We ran HSE on Ag (biaxially strained by -1.5% in the (111) plane) and found that its DOS near E<sub>F</sub> (about ±0.2 eV) is 0.236 states/eV per atom and its ⟨v<sub>F</sub>⟩ is 16.16 10⁵ m/s.